Compound	Space group	Theory	Remark	Result
Ag2GeTe3	No. 9	r²SCAN with spin–orbit coupling	The undoped crystal's own electrons and holes change the coefficient by 10 μV/K or more up to 10¹⁹ per cm³ at 300 K, up to 10¹⁹ at 600 K and up to 10²⁰ at 900 K, and the second set's often at heavier doping and lower temperature too. Those values, of which some even have their sign reversed, hang on the gap, and on giving electrons and holes the same relaxation time. r2SCAN usually makes a gap too narrow. HSE06 gives these bands a gap of 0.27 eV	ni at room temperature 6.6e+17 cm^-3; ni at 600 K 7.6e+18 cm^-3; ni at 900 K 3.2e+19 cm^-3
Cs2PtC2	No. 164	HSE06 with spin–orbit coupling	-	ni at 900 K 1.5e+16 cm^-3